compound & symmetry & method & distance to the convex hull [meV atom⁻¹] & atomisation energy per atom [eV atom⁻¹] & D(E_F) [per eV per atom] & bare Sommerfeld coefficient [mJ/(mol K²)] & ρ [g/cm3] & SOC-corrected formation energy [eV atom⁻¹] \\
\hline
tetragonal La₄Bi₂Sb & I4̄2d & r2SCAN+rVV10 & 17 & 4.74 & 0.93 & 15.33 & 7.73 & -1.185 \\
rhombohedral Hf₃Co₈Cu & R3m & DFT (r2SCAN) & 38 & 5.27 & 0.94 & 26.8 & 11.28 & -0.208 \\